First-principles data

At the r2SCAN+rVV10 shifted to the HSE06 gap level, SnCs2OS2 in #12 shows an index of refraction along b at a wavelength of 589 nm of 1.81, a principal refractive index at 589 nm (axis inclined 59° to c) of 1.93 and an index of refraction at 589 nm along a principal axis tilted 18° from a of 2.06.
According to HSE, interstitial S in Zn2SeS in P-4m2 has an ε(2+/1+) − Ev of 0.01 eV, an Ec − ε(2+/1+) of 2.75 eV, an ε(1+/0) − Ev of 0.45 eV and an Ec − ε(1+/0) of 2.31 eV.
At the r²SCAN level, Sr2Cu2S3 in C2/m (at 300 K) shows a lattice thermal conductivity κL of an individual 100 nm crystallite along the a axis of 2.0 W/(m·K), a b-axis lattice thermal conductivity of a single 100 nm grain of 3.4 W/(m·K) and a κL ∥ c (within one 100 nm grain) of 1.4 W/(m·K).
According to r2SCAN+rVV10 with HSE06 band edges, P21/c GeS2(001) on Pnma BaH2(001) has a ΔEv (GeS2 relative to BaH2) of -1.51 eV and a ΔEc (GeS2 relative to BaH2) of -1.94 eV.
At the r²SCAN level, GaCr3C in #221 shows a theoretical density of 6.40 g/cm³, a formation energy ΔEcp relative to the most competing phases of 81 meV atom⁻¹, an E_coh per atom of 4.19 eV/atom and a Fermi-level density of states of 0.41 per eV per atom.
At the r²SCAN level, KGaGeO4 in I-4 (-1% uniaxial strain along [110]) shows an energy difference ΔE with respect to the unstrained lattice of 0.402 meV atom⁻¹ and a longitudinal stress in uniaxial tension (+) or compression (−) of -0.650 GPa.
According to HSE06 with spin–orbit coupling, the In0.5Ga0.5As0.25P0.75/In0.25Al0.75As0.375P0.625 heterojunction grown on GaAs(001) has a ΔEv (In0.5Ga0.5As0.25P0.75 relative to In0.25Al0.75As0.375P0.625) of 0.364 eV, a theoretical band gap Eg of In0.5Ga0.5As0.25P0.75 of 1.632 eV and a theoretical band gap Eg of In0.25Al0.75As0.375P0.625 of 1.984 eV.
According to r²SCAN, PdNiAs in #62 has an imaginary part of the interband dielectric function at 3 eV of 11 and an imaginary part of the interband dielectric function at 5 eV of 7.1.
According to r²SCAN, BiAlCo2Nb2 in #122 (300 K) has a 100 × F_cubic/F_harmonic at classical thermal displacements of 11, a four-phonon scattering as a percentage of all scattering of heat-carrying phonons of 2 and a percentage of κ_lat carried by phonon coherences of 2.
At the r²SCAN level, ZnCuY in #187 shows a mean atomic volume of 19.2 Å³ per atom.
According to r²SCAN, Au2PtRhBa6 in #146 has a mean atomic volume of 40.7 Å³ per atom.
According to PET-OMat-S (machine-learned potential), Hg_Zn in ZnCa5O6 in #12 (1-in-4 replacement) has an energy of substitution of 1.74 eV.
According to r²SCAN, ZnIrRhCa2 in #44 has a Ca-site Vzz of -3.12 ×10²¹ V/m², a η of the EFG at Ca of 0.80, a modulus of the calcium nuclear quadrupole coupling e²Qq/h of 3.08 MHz, a maximum calcium nuclear quadrupole resonance (NQR) frequency of 0.615 MHz and a η of the EFG at Rh of 1.
According to r²SCAN, AuPd5As in #123 has a bulk modulus K of 165 GPa.
According to PET-OMAD-S (machine-learned potential), GaS2 in #1 has a maximum phonon frequency at Γ (simulation cell) of 462.4 cm⁻¹.
According to GGA-PBEsol, TlCdRhF6 in P312 has an electron effective mass m* of 1.54 m_0.
At the r²SCAN level, Sn2In2Mg in #127 shows a Mg-site Vzz of 1.75 ×10²¹ V/m², a η of the EFG at Mg of 0.00, a modulus of the magnesium nuclear quadrupole coupling e²Qq/h of 8.44 MHz, a maximum magnesium nuclear quadrupole resonance (NQR) frequency of 2.53 MHz, an In-site Vzz of -4.08 ×10²¹ V/m² and a η of the EFG at In of 0.72.
According to r2SCAN+U, Fe2Ba3O6 in #139 (300 K) has a 50% thermal conductivity accumulation frequency at 100 nm grain size of 73 cm⁻¹ and a 90% thermal conductivity accumulation frequency at 100 nm grain size of 321 cm⁻¹.
At the r²SCAN level, NiV2B2 in #127 shows a colour parameter L* of 77, a colour parameter a* of 0.00, a color parameter b* of 3 and a chroma C* of 3.
According to r2SCAN with HSE06 band edges, N_C in SiC (silicon carbide) in #186 (Wyckoff site 2a, (x, y, z) = (0, 0, 0.3), atomic chemical potentials minimizing the defect formation energy) (remark: further charges may be stable) has a ΔHf (EF = E_VBM + Eg/2) of 0.14 eV.
According to HSE, a nearest-neighbor Al_Sc–N_O pair in cubic scandia in #206 has an association energy for Al_Sc^{0} + N_O^{4+} → (Al_Sc–N_O)^{4+} (> 0 is attractive) of 0.87 eV, an association energy for Al_Sc^{0} + N_O^{2+} → (Al_Sc–N_O)^{2+} (> 0 is attractive) of 0.65 eV, an association energy for Al_Sc^{0} + N_O^{0} → (Al_Sc–N_O)^{0} (> 0 is attractive) of 0.14 eV and an association energy for Al_Sc^{0} + N_O^{1-} → (Al_Sc–N_O)^{1-} (> 0 is attractive) of -0.11 eV.
At the r²SCAN level, Mg23Sr6Na(111) in #225 shows a surface energy γ of 0.62 J m⁻².
According to r²SCAN, AgSbO3 (silver antimonate) in #12 (600 K) has a v_median of heat carriers along the axis of smallest κ of 1.8 km s⁻¹ and a median relaxation time of heat-carrying phonons along the lowest-κ direction of 3.2 ps.
At the r²SCAN level, FeNi3 in I4/mmm shows a small-sphere absorption in water over the 400–700 nm range of 11 μm²/μm³ and a small-sphere absorption in water over the 700–1350 nm range of 4.4 μm²/μm³.